DFT results

Calculations on Ra2AcRuO6 (R-3) with r2SCAN yield an energy above hull of 0.0 meV/atom, a cohesive energy of 5.53 eV/atom, a density of 8.65 g/cm³ and a formation energy with spin-orbit coupling of -2.548 eV/atom.
With HSE06, we obtain for monoclinic As2LiRbSi (#12) a theoretical band gap of 0.6 eV.
With r2SCAN, we obtain for monoclinic In3Sn2Sr2 (#12) a unscreened plasma energy of free electrons of 4.30 eV, a least unscreened plasma energy over polarisations of 3.65 eV, a lowest plasmon of 11.33 eV, a plasmonic quality −ε1/ε2 at 633 nm of 0.42, a sunlight absorbed by an opaque piece of 34 % and a daylight through a 10 nm film of 23 %.
With r2SCAN, we obtain for tetragonal BiSbTl2 (#122) a formation energy of 0.1 eV per atom.
Calculations on monoclinic Hf2KO6Pb (#15) with r2SCAN yield a density of states within about 0.4 eV of the Fermi level of 0.211 states/eV per atom.
Calculations on tetragonal Bi3O2Se3 (#139) with r2SCAN shifted to the HSE06 gap + spin-orbit coupling yield a refractive index at long wavelengths of 4.25, an electronic permittivity of 18.1, a refractive index at 589 nm of 3.54, a birefringence at long wavelengths of 1.322, a birefringence at 589 nm of 0.128 and an onset of direct absorption at 1 per μm of 0.57 eV.
Calculations on rhombohedral AlCu5Pd4 (#166) with r2SCAN+rVV10 yield a theoretical band gap of 0.0 eV.
Calculations on rhombohedral CaOSc2 (#166) (treated as non-magnetic) with r2SCAN yield a bulk modulus of 61 GPa.